{"compound": "LaZr3N5", "space_group": "R3m", "method": "r²SCAN", "net moment [μB/formula unit]": 0.00}
{"compound": "Ti2VSnSe8", "space_group": "P-3m1", "method": "r²SCAN", "remark": "another spin order may be lower", "net moment [μB/formula unit]": 1.11}
{"compound": "Sc2SnGe", "space_group": "C2/m", "method": "r²SCAN", "remark": "the magnetic order is undecided", "net moment [μB/formula unit]": 0.2}
{"compound": "CoNiSi", "space_group": "F-43m", "method": "WC", "remark": "another spin order may be lower", "net moment [μB/formula unit]": 1.38}
{"compound": "L11 NiCu", "method": "GGA-PBE", "net moment [μB/formula unit]": 0.19}
{"compound": "Ta2NbCo3Si3", "space_group": "Amm2", "method": "r²SCAN", "net moment [μB/formula unit]": 0.00}
{"compound": "BaGe2NbN5", "space_group": "Pna21", "method": "r²SCAN", "net moment [μB/formula unit]": 0.00}
{"compound": "CoSc2HfO6", "space_group": "Ibca", "method": "r2SCAN+U+rVV10", "remark": "the magnetic order is undecided", "net moment [μB/formula unit]": 0.00}
{"compound": "CsNa3Th2F12", "space_group": "R3", "method": "r²SCAN", "net moment [μB/formula unit]": 0.00}
{"compound": "Pt2FeGa", "space_group": "I4/mmm", "method": "r²SCAN", "net moment [μB/formula unit]": 3.5}
{"compound": "C12H20Cl2CuN4O12", "space_group": "P-1", "method": "r2SCAN+rVV10", "net moment [μB/formula unit]": 1.00}
{"compound": "BaFe4InO7", "space_group": "F-43m", "method": "rMS-RPBEl", "remark": "not the ground state", "net moment [μB/formula unit]": 17.00}
{"compound": "BaCu3O4", "space_group": "Cmmm", "method": "r2SCAN+U", "net moment [μB/formula unit]": 0.00}
{"compound": "CdCrB3O7", "space_group": "Cmme", "method": "PBE+U", "net moment [μB/formula unit]": 0.00}
{"compound": "Ta2TiWCo8", "space_group": "P-4m2", "method": "AM05", "remark": "doubtful: the result may owe much to the strain of another method's geometry; another spin order may be lower", "net moment [μB/formula unit]": 3.74}
{"compound": "NaZn2GaO4", "space_group": "Pmn2_1", "method": "r²SCAN", "net moment [μB/formula unit]": 0.00}